AlMo3 [Fm-3m] was studied in PBEsol+DMFT, where its electronic heat capacity coefficient γ equals 9.048 mJ/(mol K²).
Within PBEsol+DMFT, antiperovskite Ti3InC [Pm-3m] is found to have an electronic heat capacity coefficient γ of 9.945 mJ/(mol K²).
TiCoSi [Pnma] (-2% uniaxial strain along [100]) was studied in PBEsol+DMFT, where its electronic heat capacity coefficient γ equals 7.917 mJ/(mol K²).
Within PBEsol+DMFT, orthorhombic Hf3Ti5Zn2 [Amm2] is found to have an electronic heat capacity coefficient γ of 29.32 mJ/(mol K²).
Within PBEsol+DMFT, the (001) surface of Fe2Ir [Cmcm] (10.1 Å film) (remark: not the ground state) is found to have an electronic heat capacity coefficient γ of 30.57 mJ/(mol K²).
Within PBEsol+DMFT, tetragonal NbTa4W [P4/mmm] is found to have an electronic heat capacity coefficient γ of 17.112 mJ/(mol K²).
orthorhombic Fe4H4Ti3Zr [Fmm2] was studied in PBEsol+DMFT, where its electronic heat capacity coefficient γ equals 23.84 mJ/(mol K²).
Within PBEsol+DMFT, cubic NiPdSb [F-43m] is found to have an electronic heat capacity coefficient γ of 5.250 mJ/(mol K²).
Within PBEsol+DMFT, RuIn2 [Fddd] is found to have an electronic heat capacity coefficient γ of 0.633 mJ/(mol K²).
Within PBEsol+DMFT, a (10-10) slab of trigonal CoRh [P-3m1] (4.5 Å thick layer) is found to have an electronic heat capacity coefficient γ of 34.42 mJ/(mol K²).
Within PBEsol+DMFT, tetragonal VW [P4/nmm] is found to have an electronic heat capacity coefficient γ of 4.866 mJ/(mol K²).
Within PBEsol+DMFT, Zr4NiSn [I422] is found to have an electronic heat capacity coefficient γ of 21.594 mJ/(mol K²).